{"formula": "C12H14Cl2N2Pd", "sg": "P-1", "xc": "r²SCAN+rVV10 shifted to the HSE06 gap", "refractive index n at 39° from [010] (λ = 589 nm)": 1.70, "n at 589 nm along the indicatrix axis 44° from the crystallographic c axis": 1.92, "n at 589 nm along the indicatrix axis 46° from the crystallographic c axis": 1.95}
{"formula": "C2H2O4·2H2O", "sg": "No. 14", "xc": "r²SCAN+rVV10 shifted to the HSE06 gap", "n at 589 nm along the indicatrix axis 50° from the crystallographic c axis": 1.52, "589 nm refractive index along an indicatrix axis inclined at 38° to a": 1.58, "refractive index nb at 589 nm": 1.61}
{"formula": "VOF2", "sg": "C2", "xc": "r²SCAN+U shifted to the HSE06 gap", "RI at 589 nm (almost normal to the bc plane)": 1.66, "n at 589 nm along the indicatrix axis 3° from the crystallographic c axis": 1.98, "refractive index nb at 589 nm": 1.99}
{"formula": "AlTl2NaBr6", "sg": "No. 164", "xc": "r²SCAN+rVV10 shifted to the HSE06 gap", "ordinary-ray index of refraction at a wavelength of 589 nm": 2.01, "RI at 589 nm (along c)": 1.95}
{"formula": "ICl", "sg": "No. 14", "xc": "r²SCAN+rVV10 shifted to the HSE06 gap", "refractive index nb at 589 nm": 2.19, "589 nm refractive index along an indicatrix axis inclined at 15° to a": 2.51, "n at 589 nm along the indicatrix axis 12° from the crystallographic c axis": 2.96}
{"formula": "ZrHg3Se2Br6", "sg": "No. 14", "xc": "r²SCAN+rVV10 shifted to the HSE06 gap", "589 nm refractive index along an indicatrix axis inclined at 16° to a": 2.42, "n at 589 nm along the indicatrix axis 14° from the crystallographic c axis": 2.55, "refractive index nb at 589 nm": 2.56}
{"formula": "CuDy2CsS4", "sg": "No. 63", "xc": "r²SCAN shifted to the HSE06 gap", "real part of the refractive index for E ∥ a at 589 nm": 2.56, "refractive index nb at 589 nm": 2.45, "RI at 589 nm (along c)": 2.60}
{"formula": "DyI2Cl", "sg": "C2/m", "xc": "r²SCAN+rVV10 shifted to the HSE06 gap", "n at 589 nm along the indicatrix axis 46° from the crystallographic c axis": 1.98, "refractive index nb at 589 nm": 2.00, "589 nm refractive index along an indicatrix axis inclined at 27° to a": 2.09}